Computed values

Ti3V3MoCo (R3, #146)
functional: SG4
remark: doubtful: it includes the strain energy of another functional's geometry
ΔE relative to the R-3 configuration: 14.94 meV per atom